Simulation summary

* silver vanadium selenide (Ag3VSe4) [P-43m, cubic]: HSE06 ion-clamped dielectric constant 5.49, refraction index 2.34, Δn 0.000, R (below E_g) 0.161, electronic polarizability 32.3 Å³ per formula unit
* chromium niobate [I4_1md, tetragonal]: r2SCAN+U and HSE06 ion-clamped dielectric constant 5.39, ionic contribution to the dielectric constant 47.0, refraction index 2.32, Δn 0.101, R (below E_g) 0.158, electronic polarizability 9.28 Å³ per formula unit
* Ca2Ta2O7 [C2], on the r2SCAN+D4 structure: r2SCAN ion-clamped dielectric constant 4.30
* K2FeCl5·H2O [Pnma]: HSE06 ion-clamped dielectric constant 2.82, refraction index 1.68, Δn 0.070, R (below E_g) 0.064, electronic polarizability 21.2 Å³ per formula unit [experiment: refractive index = 1.75 (erythrosiderite, at 589 nm, single tabulated value)]
* pyrite-type zinc disulfide: HSE06 ion-clamped dielectric constant 6.87, lowest zone-center optical phonon frequency 76 cm⁻¹, highest phonon frequency at Γ with the non-analytical term correction 526 cm⁻¹
* yttrium magnesium sulfide (Y2MgS4) [Cmc2_1, orthorhombic]: r2SCAN ion-clamped dielectric constant 5.94, ionic contribution to the dielectric constant 10.7, refraction index 2.44, Δn 0.076, R (below E_g) 0.175, electronic polarizability 22.5 Å³ per formula unit
* calcium vanadium oxide (CaV2O4) [P2_1/m, monoclinic]: HSE06 ion-clamped dielectric constant 4.17, refraction index 2.04, Δn 0.342, R (below E_g) 0.117, electronic polarizability 10.3 Å³ per formula unit
* BaTb2O4 [Pnma]: r2SCAN ion-clamped dielectric constant 4.07, ionic contribution to the dielectric constant 14.7, refraction index 2.02, Δn 0.034, R (below E_g) 0.114, electronic polarizability 13.3 Å³ per formula unit